Computed values

Compound	Case	Theory	Remark	Formation energy (charge 0) [eV]
amorphous Si2N2O	O vacancy, mean over sites, Fermi level at the valence band's top, against O2 molecules	r²SCAN	the same calculation in HSE06 failed its lab check in oxides; a learned potential made the glass	5.33